Rb2CrCl4 (space group Cmce) by DFT-HSE06 => size of the largest magnetic moment inside any chromium atomic sphere 3.46 Bohr magnetons; vs lab value: Rb2CrCl4 (K2NiF4 type, I4/mmm): ordered moment 3.8 μB (for Cr, 4.3 K, neutron scattering)
Li2PRb (space group R-3m) by WC (remark: without LO-TO splitting) => maximum zone-center phonon frequency (no LO-TO splitting) 469 cm-1
Cs4Ga2Se5 (space group P-1) by r²SCAN+rVV10 => selenium 4p band centre (filled states only, valence band top at zero) -1.28 eV
half-Heusler BiNiY by DFT-r2SCAN => static dielectric constant ε_0 22.5